Computed values

At the r²SCAN+rVV10 level, Cs2AgCl2F2 [Cmce] shows a nearest-neighbour bond length d(Ag–F) of 2.11 Å, a nearest-neighbour bond length d(Ag–Cl) of 2.46 Å and a nearest-neighbour bond length d(Cs–F) of 3.10 Å.
At the r²SCAN+U+rVV10 level, Mn₂PtBr₈ [C2/m] shows a nearest-neighbour bond length d(Mn–Br) of 2.44 Å and a nearest-neighbour bond length d(Pt–Br) of 2.49 Å.
According to r2SCAN, La₆ZnSn₂ [P6̄2m] has a nearest-neighbour bond length d(La–Zn) of 3.02 Å and a nearest-neighbour bond length d(La–Sn) of 3.37 Å.
At the r2SCAN level, Sc₅Ni₄Ru [P4/mmm] shows a nearest-neighbour bond length d(Sc–Ni) of 2.72 Å and a nearest-neighbour bond length d(Sc–Ru) of 2.73 Å.
According to r2SCAN, MnAu4Zn7 [P-1] has a minimum Zn–Zn interatomic distance of 2.60 Å, a nearest-neighbour bond length d(Au–Zn) of 2.63 Å and a nearest-neighbour bond length d(Mn–Zn) of 2.72 Å.
According to r2SCAN, CoNi₃Al₄ [P4/mmm] has a nearest-neighbour bond length d(Co–Al) of 2.45 Å and a nearest-neighbour bond length d(Ni–Al) of 2.48 Å.
At the r²SCAN+rVV10 level, Ba₃YScS₆ [R3̄c] shows a nearest-neighbour bond length d(Sc–S) of 2.59 Å, a nearest-neighbour bond length d(Y–S) of 2.76 Å and a nearest-neighbour bond length d(Ba–S) of 3.15 Å.
At the r²SCAN+U+rVV10 level, FeBr₂ [Ibam] shows a nearest-neighbour bond length d(Fe–Br) of 2.48 Å.